Calculated properties

r²SCAN gives recoil-free γ-ray resonance absorption by tin-119 in SnCuTeO$_6$ (C2/c, monoclinic) a Sn isomer shift relative to CaSnO$_3$ or SnO$_2$ of 0.18 mm/s, a Sn Mössbauer ΔE$_Q$ of -1.01 mm/s, a V$_{zz}$ at the Sn nucleus of 10.7 ×10²¹ V/m² and a tin electric field gradient (EFG) asymmetry parameter of 0.96. r²SCAN predicts that CrTi$_2$Ge$_2$ (P4/mbm, tetragonal) has a shear modulus of 89.6 GPa, a tensile modulus of 215 GPa, a lateral contraction ratio ν of 0.20, a density of 6.26 g/cm³, a bulk modulus B of 120 GPa and a universal elastic anisotropy (A$_U$) of 0.29. r²SCAN gives V4C2As (Pnma) a magnetic moment of 0.00 Bohr magnetons per atom. PBEsol gives ZnCd$_3$Te$_4$ (Amm2, orthorhombic) (+3% uniaxial deformation along [100], cell otherwise fixed) (remark: without LO-TO splitting) a highest-frequency Γ mode without LO–TO splitting of 160 1/cm. HSE06+BSE gives KRbCs$_2$F$_4$ (P2/m, monoclinic) (lattice fixed to that of Cs$_2$RbTlF$_4$) a binding energy of the lowest Q = 0 exciton of 1.351 eV, an E$_{opt}$ (first bright exciton) of 5.938 eV and a n(589 nm) with excitonic effects of 1.565. r²SCAN with HSE06 band edges gives a vanadium antisite on the scandium site in zircon VScO$_4$ (remark: further charges may be stable) an unpaired electron count at charge +2 of 0.00, an unpaired electron count at charge +1 of 1 and an unpaired electron count at charge 0 of 2. r²SCAN+rVV10 predicts that GaGeAsSe (R3m, rhombohedral) has a formation energy per atom of -0.36 eV atom⁻¹. r²SCAN predicts that Zn$_5$Rh$_2$Sr$_5$ (C2/m, monoclinic) has a ρλ product along the least favorable axis of 41.5 ×10⁻¹⁶ Ω m². r²SCAN+rVV10 predicts that CdPb$_3$S$_4$ (Pm$\bar{3}$m, cubic) has a V/N of 24.8 A^3/atom. r²SCAN predicts that zinc replacing cobalt in Al$_2$Ni$_2$PtCo (P4mm, tetragonal) (on 1 of 4 sublattice sites) has a substitution energy of -0.02 eV. r²SCAN gives a (110)-oriented surface of ZnPt$_3$V$_2$ (P4/mmm, tetragonal) (5.8 Å thick film) a mean nearest-neighbour distance of 2.643 Å, a slab thickness d between the centres of the outermost atoms of 4.253 Å and a minimum interatomic distance of 2.600 Å. HSE06 predicts that Sn on Nb's site in SnNb2O6 (C2/c) (remark: further charges may be stable) has an acceptor ionization energy (0/-) of 0.34 eV and an E$_{CBM}$ - E(0/-) of 2.16 eV. r²SCAN+rVV10 gives Ga$_2$In$_3$AsSb$_4$ (R3m, rhombohedral) (+1% equibiaxial strain in (0001)) a density of electronic states g(E) within roughly 0.2 eV on either side of the Fermi level of 0.030 states/eV per atom, a ΔE vs. the undeformed cell of 1.986 meV per atom and a ⟨σ$_∥$⟩ (tension positive) of 1.037 GPa. r²SCAN predicts that GeSi$_3$ (I$\bar{4}$2d, tetragonal) has a shear modulus of 66 GPa and a tensile modulus of 160 GPa. r²SCAN predicts that NaAuS$_2$O$_8$ (P2$_1$/c, monoclinic) has a C46 of 1.4 GPa. HSE06+SOC gives n-type conduction in ZnCdTe$_2$ (I$\bar{4}$2d, tetragonal) a thermopower at 600 K for a doping level of 1e+18 cm⁻³ of -303 μV/K and a thermopower at 600 K for a doping level of 1e+19 cm⁻³ of -131 μV/K.